Calculated properties

rock-salt thorium mononitride by r²SCAN => optical absorption per unit volume of a small spherical particle in water between 400 and 700 nm 44 μm²/μm³, optical absorption per unit volume of a small spherical particle in water between 700 and 1350 nm 8.2 μm²/μm³
CsIn2Bi2 in I4/mmm, tetragonal by r²SCAN+rVV10 => optical absorption per unit volume of a small spherical particle in water between 400 and 700 nm 14 μm²/μm³, optical absorption per unit volume of a small spherical particle in water between 700 and 1350 nm 5.9 μm²/μm³
CaPd2InGa in P4/nmm, tetragonal by r²SCAN => optical absorption per unit volume of a small spherical particle in water between 400 and 700 nm 35 μm²/μm³, optical absorption per unit volume of a small spherical particle in water between 700 and 1350 nm 3.6 μm²/μm³
La3AlO in Pm-3m, cubic by r²SCAN+rVV10 => optical absorption per unit volume of a small spherical particle in water between 400 and 700 nm 22 μm²/μm³, optical absorption per unit volume of a small spherical particle in water between 700 and 1350 nm 4.8 μm²/μm³
Zr6Cu7Zn16 in Fm-3m, cubic by r²SCAN => optical absorption per unit volume of a small spherical particle in water between 400 and 700 nm 18 μm²/μm³, optical absorption per unit volume of a small spherical particle in water between 700 and 1350 nm 4.4 μm²/μm³
YMgPt6 in P4/mmm, tetragonal by r²SCAN => optical absorption per unit volume of a small spherical particle in water between 400 and 700 nm 10 μm²/μm³, optical absorption per unit volume of a small spherical particle in water between 700 and 1350 nm 5.4 μm²/μm³
LaRh3In2 in P6/mmm by r²SCAN => optical absorption per unit volume of a small spherical particle in water between 400 and 700 nm 21 μm²/μm³, optical absorption per unit volume of a small spherical particle in water between 700 and 1350 nm 5.2 μm²/μm³
Pd3Cu2Au3 in Pmmm, orthorhombic by r²SCAN => optical absorption per unit volume of a small spherical particle in water between 400 and 700 nm 20 μm²/μm³, optical absorption per unit volume of a small spherical particle in water between 700 and 1350 nm 5.3 μm²/μm³
Sr4CaGe3 in I4/mcm, tetragonal by r²SCAN => optical absorption per unit volume of a small spherical particle in water between 400 and 700 nm 13 μm²/μm³, optical absorption per unit volume of a small spherical particle in water between 700 and 1350 nm 3.5 μm²/μm³
KPb(CO3)2 in C2/c, monoclinic by r²SCAN => optical absorption per unit volume of a small spherical particle in water between 400 and 700 nm 10 μm²/μm³, optical absorption per unit volume of a small spherical particle in water between 700 and 1350 nm 21 μm²/μm³
CuCoTe4 in C2/m, monoclinic by r²SCAN => optical absorption per unit volume of a small spherical particle in water between 400 and 700 nm 16 μm²/μm³, optical absorption per unit volume of a small spherical particle in water between 700 and 1350 nm 3.8 μm²/μm³
La2IrCu in P21/m, monoclinic by r²SCAN => optical absorption per unit volume of a small spherical particle in water between 400 and 700 nm 15 μm²/μm³, optical absorption per unit volume of a small spherical particle in water between 700 and 1350 nm 7.1 μm²/μm³
Y2NiSi in P21/m, monoclinic by r²SCAN => optical absorption per unit volume of a small spherical particle in water between 400 and 700 nm 20 μm²/μm³, optical absorption per unit volume of a small spherical particle in water between 700 and 1350 nm 5.9 μm²/μm³
Ti3WC4 in I4/mmm, tetragonal by r²SCAN => optical absorption per unit volume of a small spherical particle in water between 400 and 700 nm 10 μm²/μm³, optical absorption per unit volume of a small spherical particle in water between 700 and 1350 nm 10 μm²/μm³
Sr2Pt3Ge in R-3m, rhombohedral by r²SCAN => optical absorption per unit volume of a small spherical particle in water between 400 and 700 nm 25 μm²/μm³, optical absorption per unit volume of a small spherical particle in water between 700 and 1350 nm 4.7 μm²/μm³
Ta2NbAu in P4/mmm, tetragonal by r²SCAN => optical absorption per unit volume of a small spherical particle in water between 400 and 700 nm 13 μm²/μm³, optical absorption per unit volume of a small spherical particle in water between 700 and 1350 nm 4.4 μm²/μm³